* HgCdSeS (space group R3m), S vacancy: r2SCAN+rVV10 with HSE06 band edges (remark: further charges may be stable) (2+/0) charge transition level above the VBM 0.29 eV, (2+/0) charge transition level below the CBM 0.40 eV
* tetragonal SrZnPF (space group #129), Li replacing Zn: HSE06 (0/-) charge transition level above the VBM 0.05 eV, (0/-) charge transition level below the CBM 1.66 eV